formula, symmetry, case, theory, remark, result
Mg4RuCu3, P4/mmm, -, PBEsol+DMFT, -, electronic heat capacity coefficient γ 6.880 mJ/(mol K²)
Co2Ag3Ir3, "Amm2, #38", on the lattice of Co2Ag3Cu3, PBEsol+DMFT, -, electronic heat capacity coefficient γ 45.856 mJ/(mol K²)
Fe58B35W7 amorphous alloy, -, -, r2SCAN, a learned potential made the glass, vibrational entropy at 300 K 2.71 k_B per atom; zero-point energy 57.1 meV/atom
Ta3Pd7Au2, I4/mmm, -, r2SCAN, -, energy above hull 22 meV/atom; cohesive energy 5.34 eV/atom; states at Fermi level 0.42 per eV per atom; unenhanced Sommerfeld coefficient 11.8 mJ/(mol K²); density 14.93 g/cm³; formation energy with spin-orbit coupling -0.404 eV/atom
Ti2SiO, "R3m, #160", -, PBEsol+DMFT, -, electronic heat capacity coefficient γ 9.736 mJ/(mol K²)
BaCuTe2O7, "Ama2, #40", -, r2SCAN, -, vibrational entropy (50 K) 20 J/(mol K); vibrational entropy (100 K) 66 J/(mol K); vibrational entropy (200 K) 158 J/(mol K); vibrational entropy (298 K) 235 J/(mol K); vibrational entropy (600 K) 402 J/(mol K); vibrational entropy (1000 K) 535 J/(mol K)
La2Au2As3, "C2/m, #12", -, r2SCAN, -, energy above hull 21 meV/atom; cohesive energy 4.37 eV/atom; states at Fermi level 0.02 per eV per atom; unenhanced Sommerfeld coefficient 0.42 mJ/(mol K²); density 8.80 g/cm³; formation energy with spin-orbit coupling -1.046 eV/atom
a-La0.47Al0.28Hf0.25O0.746N0.586, -, -, r2SCAN+rVV10, a learned potential made the glass, vibrational entropy at 300 K 2.63 k_B per atom; zero-point energy 64.5 meV/atom
YNi2SbO6, "R3, #146", -, r2SCAN+U, -, vibrational entropy (50 K) 8 J/(mol K); vibrational entropy (100 K) 39 J/(mol K); vibrational entropy (200 K) 115 J/(mol K); vibrational entropy (298 K) 184 J/(mol K); vibrational entropy (600 K) 335 J/(mol K); vibrational entropy (1000 K) 456 J/(mol K)
Sr2Pt6BSb, "R-3m, #166", -, r2SCAN, -, energy above hull 34 meV/atom; cohesive energy 5.38 eV/atom; states at Fermi level 0.27 per eV per atom; unenhanced Sommerfeld coefficient 6.3 mJ/(mol K²); density 12.69 g/cm³; formation energy with spin-orbit coupling -0.698 eV/atom
SrHfN2, "P4/nmm, #129", -, "r2SCAN, harmonic", -, ratio of the lowest phonon gap's upper edge to its lower (1 if there is no gap) by r2SCAN 1; zero-point energy by r2SCAN 56.2 meV per atom; vibrational entropy at 298 K by r2SCAN 100.8 J/(mol K)
Mg3Au4Al4, "Immm, #71", -, r2SCAN, -, energy above hull 66 meV/atom; cohesive energy 3.48 eV/atom; states at Fermi level 0.30 per eV per atom; unenhanced Sommerfeld coefficient 7.9 mJ/(mol K²); density 7.93 g/cm³; formation energy with spin-orbit coupling -0.492 eV/atom